[optB86b-vdW] CaCu2O3 (Pmmn, orthorhombic), +0.5% biaxial strain in the (001) plane: density of states within about 0.4 eV of the Fermi energy = 0.290 states/eV per atom
[r²SCAN+rVV10] YOI/BiTeI van der Waals heterostructure: interface binding energy = 10.1 meV/Å^2, separation between the two sheets = 3.80 Å, interface dipole Δ = -0.0396 eV
[r²SCAN+rVV10] Ba5In4Sb6 (Pmmn, orthorhombic): formation energy = -0.95 eV atom⁻¹
[r²SCAN+rVV10] Hf(0001) on a Ba4Sb2O(001) substrate (remark: this method failed a lab check: work of separation): interfacial work of separation = 1.34 J/m2
[r²SCAN+rVV10] WC(11-20) on a W5Si3(101) substrate: interfacial work of separation = 5.53 J/m2, shortest interatomic distance across the interface = 1.95 Å, work function of WC minus that of W5Si3 = 0.285 eV
[r²SCAN with HSE06 band edges] strontium magnesium molybdenum oxide (Sr2MgMoO6) (I4/m, tetragonal), strontium-site praseodymium, in the growth that favours it most (remark: further charges may be stable; Its formation energy is below zero at every Fermi level, so either the crystal takes up this defect in bulk, or a competing phase that would limit it isn't listed): energy of formation for net charge +1 with the electron chemical potential at the VBM = -3.13 eV, energy of formation for net charge 0 with the electron chemical potential at the VBM = -0.19 eV
[r²SCAN+U] FeVO4·H2O (P-1, triclinic): Curie–Weiss temperature = -49 K
[MACE-MPA-0 (machine-learned potential)] MgBeZn2Se4 (I-42m): mean atomic volume = 22.8 Å³ per atom
[r²SCAN+U+rVV10] FeI (F-43m, cubic): calculated VBM–CBM gap = 1.52 eV
[r2SCAN] FO4PZr (C2/c, monoclinic), at 300 K: frequency at 50% cumulative lattice thermal conductivity for 100 nm grains = 72 1/cm, frequency at 90% cumulative lattice thermal conductivity for 100 nm grains = 285 1/cm
[r2SCAN] a-WTiSi (atomic ratio W:Ti:Si = 70:11:19) (remark: a learned potential made the glass; some cells are partly ordered; this method failed its lab check): overall thermal conductivity λ at 300 K = 4.69 W m⁻¹ K⁻¹, electronic thermal conductivity at 300 K = 4.20 W m⁻¹ K⁻¹, phonon thermal conductivity at 300 K = 0.48 W m⁻¹ K⁻¹
[r2SCAN] Mo8TaW3 (Immm, orthorhombic): mean atomic volume = 15.9 Å³ per atom